Computed values

* TiMo3 (Immm): EAM (force field) unit-cell volume (8 atoms) 128.0 Å³
* GaAl2N3 (Immm): CHGNet 0.3.0+D3(BJ) (machine-learned potential) unit-cell volume 104.2 Å³, number of atoms in the cell 12
* Au$_{2}$AgCsSe$_{2}$ (C2/m, monoclinic): LDA unit-cell volume 338.3 Å³, number of formula units Z 2, volume per atom 28.19 Å³
* CoSc$_{2}$ (I4/mcm, tetragonal): r2SCAN+D3 unit-cell volume 220.0 Å³, number of atoms in the cell 12
* AlZnNiLa (R3m, rhombohedral): GGA-PBEsol unit-cell volume (hexagonal axes) 232.8 Å³, number of atoms in the cell 12
* NiAs-type PtSn (P63/mmc): GGA-PBEsol unit-cell volume 80.16 Å³, number of formula units Z 2, volume per atom 20.04 Å³
* YNi2Zn4 (I4/mmm): AM05 unit-cell volume 199.5 Å³, number of formula units Z 2, volume per atom 14.25 Å³
* ScRbCs$_{2}$F$_{6}$ (Fm-3m, cubic): GGA-PBEsol unit-cell volume (Z = 4) 809.5 Å³, volume per atom 20.24 Å³
* BeFeCl4 (Cmcm): r2SCAN+rVV10 unit-cell volume (24 atoms) 475.0 Å³, volume per atom 19.79 Å³
* InVP2I2 (P-6m2): PBE+D3(BJ) unit-cell volume 151.2 Å³, number of formula units Z 1, volume per atom 25.20 Å³
* Sr$_{2}$Cs$_{2}$STe$_{2}$ (C2/m, monoclinic): HSE06 unit-cell volume 663.5 Å³, number of atoms in the cell 14
* PtZr$_{2}$P (P2$_{1}$/m, monoclinic): r²SCAN unit-cell volume (8 atoms) 146.6 Å³
* ZrLaNO$_{2}$ (I2$_{1}$2$_{1}$2$_{1}$, orthorhombic): r2SCAN+D3(BJ) unit-cell volume 280.9 Å³, number of formula units Z 4
* Zn6Te2SSe3 (C2): PET-OMAD-S+D3(BJ) (machine-learned potential) unit-cell volume (Z = 2) 546.5 Å³
* PbPt (P6/mmm, hexagonal): GGA-PBE unit-cell volume 145.7 Å³, number of atoms in the cell 6, volume per atom 24.28 Å³
* CaBa$_{2}$N$_{2}$ (I4/mmm, tetragonal): PET-OMat-S (machine-learned potential) unit-cell volume (Z = 2) 268.1 Å³